* RbNbF3 (Pm-3m): PBE conventional cell volume 83.28 Å³, number of atoms in the cell 5
* BaSrHfNbO6 (F-43m): PBE unit cell volume (Z = 4) 566.1 Å³